Calculated properties

crystal  space group  theory  result
Mo2CuAl5  #123  r²SCAN  Drude plasma frequency 1.96 eV; v_F,rms 4.69 ×10⁵ m/s; ρ_0 × λ 62.2 ×10⁻¹⁶ Ω m²; smallest intraband plasma frequency 1.68 eV; largest principal plasma frequency 2.42 eV; resistivity scaling figure of merit ρλ for the best axis 40.9 ×10⁻¹⁶ Ω m²
Co8Ir  #139  r²SCAN  Drude plasma frequency 6.30 eV; v_F,rms 4.89 ×10⁵ m/s; ρ_0 × λ 7.23 ×10⁻¹⁶ Ω m²; smallest intraband plasma frequency 6.20 eV; largest principal plasma frequency 6.35 eV; resistivity scaling figure of merit ρλ for the best axis 6.58 ×10⁻¹⁶ Ω m²
TiNbAlC  P-3m1  r²SCAN  Drude plasma frequency 3.23 eV; v_F,rms 4.73 ×10⁵ m/s; ρ_0 × λ 23.4 ×10⁻¹⁶ Ω m²; smallest intraband plasma frequency 1.09 eV; largest principal plasma frequency 3.88 eV; resistivity scaling figure of merit ρλ for the best axis 16.4 ×10⁻¹⁶ Ω m²
KIr2As2  #139  r²SCAN  Drude plasma frequency 3.43 eV; v_F,rms 6.21 ×10⁵ m/s; ρ_0 × λ 26.3 ×10⁻¹⁶ Ω m²; smallest intraband plasma frequency 1.68 eV; largest principal plasma frequency 4.02 eV; resistivity scaling figure of merit ρλ for the best axis 19.1 ×10⁻¹⁶ Ω m²
TaRhIrPt  #47  r²SCAN  Drude plasma frequency 4.77 eV; v_F,rms 4.58 ×10⁵ m/s; ρ_0 × λ 11.1 ×10⁻¹⁶ Ω m²; smallest intraband plasma frequency 4.56 eV; largest principal plasma frequency 4.96 eV; resistivity scaling figure of merit ρλ for the best axis 10.0 ×10⁻¹⁶ Ω m²
La2Ag3In5  #36  r²SCAN  Drude plasma frequency 2.98 eV; v_F,rms 4.49 ×10⁵ m/s; ρ_0 × λ 26.7 ×10⁻¹⁶ Ω m²; smallest intraband plasma frequency 1.87 eV; largest principal plasma frequency 3.69 eV; resistivity scaling figure of merit ρλ for the best axis 18.1 ×10⁻¹⁶ Ω m²
Nb2V4Ga3N3  C2/c  r²SCAN  Drude plasma frequency 1.97 eV; v_F,rms 2.07 ×10⁵ m/s; ρ_0 × λ 28.4 ×10⁻¹⁶ Ω m²; smallest intraband plasma frequency 1.19 eV; largest principal plasma frequency 2.29 eV; resistivity scaling figure of merit ρλ for the best axis 21.5 ×10⁻¹⁶ Ω m²
Pd3Au7  C2/m  r²SCAN  Drude plasma frequency 6.29 eV; v_F,rms 9.56 ×10⁵ m/s; ρ_0 × λ 12.3 ×10⁻¹⁶ Ω m²; smallest intraband plasma frequency 6.00 eV; largest principal plasma frequency 6.79 eV; resistivity scaling figure of merit ρλ for the best axis 10.5 ×10⁻¹⁶ Ω m²
Sr5Rh2Bi  #140  r²SCAN  Drude plasma frequency 2.09 eV; v_F,rms 3.38 ×10⁵ m/s; ρ_0 × λ 40.6 ×10⁻¹⁶ Ω m²; smallest intraband plasma frequency 1.91 eV; largest principal plasma frequency 2.18 eV; resistivity scaling figure of merit ρλ for the best axis 36.0 ×10⁻¹⁶ Ω m²
TaIr5Ga4  #123  r²SCAN  Drude plasma frequency 5.36 eV; v_F,rms 7.78 ×10⁵ m/s; ρ_0 × λ 14.9 ×10⁻¹⁶ Ω m²; smallest intraband plasma frequency 4.95 eV; largest principal plasma frequency 5.55 eV; resistivity scaling figure of merit ρλ for the best axis 12.9 ×10⁻¹⁶ Ω m²
ZrCuZn  #187  r²SCAN  Drude plasma frequency 4.82 eV; v_F,rms 4.86 ×10⁵ m/s; ρ_0 × λ 10.7 ×10⁻¹⁶ Ω m²; smallest intraband plasma frequency 3.31 eV; largest principal plasma frequency 6.91 eV; resistivity scaling figure of merit ρλ for the best axis 5.55 ×10⁻¹⁶ Ω m²
Zr10Ir3Pt3  #189  r²SCAN  Drude plasma frequency 2.86 eV; v_F,rms 2.56 ×10⁵ m/s; ρ_0 × λ 16.8 ×10⁻¹⁶ Ω m²; smallest intraband plasma frequency 2.15 eV; largest principal plasma frequency 3.92 eV; resistivity scaling figure of merit ρλ for the best axis 9.76 ×10⁻¹⁶ Ω m²
La3Au4Si2  C2/m  r²SCAN  Drude plasma frequency 2.84 eV; v_F,rms 4.86 ×10⁵ m/s; ρ_0 × λ 33.2 ×10⁻¹⁶ Ω m²; smallest intraband plasma frequency 2.00 eV; largest principal plasma frequency 3.41 eV; resistivity scaling figure of merit ρλ for the best axis 25.1 ×10⁻¹⁶ Ω m²
La2Zn5Al3  #115  r²SCAN  Drude plasma frequency 4.29 eV; v_F,rms 5.87 ×10⁵ m/s; ρ_0 × λ 16.5 ×10⁻¹⁶ Ω m²; smallest intraband plasma frequency 3.91 eV; largest principal plasma frequency 4.47 eV; resistivity scaling figure of merit ρλ for the best axis 15.2 ×10⁻¹⁶ Ω m²
CeAgAl3  I4mm  r²SCAN  Drude plasma frequency 3.28 eV; v_F,rms 5.55 ×10⁵ m/s; ρ_0 × λ 26.2 ×10⁻¹⁶ Ω m²; smallest intraband plasma frequency 3.12 eV; largest principal plasma frequency 3.36 eV; resistivity scaling figure of merit ρλ for the best axis 25.3 ×10⁻¹⁶ Ω m²
Y3As2S  #71  r²SCAN  Drude plasma frequency 4.25 eV; v_F,rms 8.17 ×10⁵ m/s; ρ_0 × λ 22.6 ×10⁻¹⁶ Ω m²; smallest intraband plasma frequency 3.96 eV; largest principal plasma frequency 4.45 eV; resistivity scaling figure of merit ρλ for the best axis 20.9 ×10⁻¹⁶ Ω m²
Ni2RuRh2  #164  r²SCAN  Drude plasma frequency 5.93 eV; v_F,rms 3.47 ×10⁵ m/s; ρ_0 × λ 5.41 ×10⁻¹⁶ Ω m²; smallest intraband plasma frequency 3.90 eV; largest principal plasma frequency 6.72 eV; resistivity scaling figure of merit ρλ for the best axis 4.20 ×10⁻¹⁶ Ω m²
ScPdAuAl  #216  r²SCAN  Drude plasma frequency 5.87 eV; v_F,rms 6.97 ×10⁵ m/s; ρ_0 × λ 10.2 ×10⁻¹⁶ Ω m²
BaCaRhGa  #160  r2SCAN+rVV10  Drude plasma frequency 2.78 eV; v_F,rms 3.78 ×10⁵ m/s; ρ_0 × λ 25.4 ×10⁻¹⁶ Ω m²; smallest intraband plasma frequency 2.41 eV; largest principal plasma frequency 2.95 eV; resistivity scaling figure of merit ρλ for the best axis 23.3 ×10⁻¹⁶ Ω m²
ErTl  Pm-3m  r²SCAN  Drude plasma frequency 4.91 eV; v_F,rms 5.77 ×10⁵ m/s; ρ_0 × λ 15.6 ×10⁻¹⁶ Ω m²
La2PdIn3  #25  r²SCAN  Drude plasma frequency 3.43 eV; v_F,rms 4.68 ×10⁵ m/s; ρ_0 × λ 20.8 ×10⁻¹⁶ Ω m²; smallest intraband plasma frequency 1.89 eV; largest principal plasma frequency 4.96 eV; resistivity scaling figure of merit ρλ for the best axis 10.1 ×10⁻¹⁶ Ω m²
Zr5GaSn3  #193  r²SCAN  Drude plasma frequency 2.61 eV; v_F,rms 2.97 ×10⁵ m/s; ρ_0 × λ 23.8 ×10⁻¹⁶ Ω m²; smallest intraband plasma frequency 1.99 eV; largest principal plasma frequency 3.54 eV; resistivity scaling figure of merit ρλ for the best axis 14.6 ×10⁻¹⁶ Ω m²
Y2PdAg  #225  r²SCAN  Drude plasma frequency 5.51 eV; v_F,rms 5.96 ×10⁵ m/s; ρ_0 × λ 10.2 ×10⁻¹⁶ Ω m²
Pd5Pt3  #119  r²SCAN  Drude plasma frequency 6.07 eV; v_F,rms 3.75 ×10⁵ m/s; ρ_0 × λ 6.40 ×10⁻¹⁶ Ω m²; smallest intraband plasma frequency 5.95 eV; largest principal plasma frequency 6.13 eV; resistivity scaling figure of merit ρλ for the best axis 6.10 ×10⁻¹⁶ Ω m²